Q: What does MACE-MPA-0 (machine-learned potential) give for orthorhombic CrNbS$_{4}$ (space group Cmmm)?
A: The cell volume is 231.0 Å³ and the number of atoms in the cell is 12.